* intermetallic VWCu₂ [No. 11]: r²SCAN ΔE_f -0.01 eV per atom
* strontium cobalt tin germanide (SrCoSn₂Ge) [No. 107]: PBEsol ΔE_f -0.43 eV per atom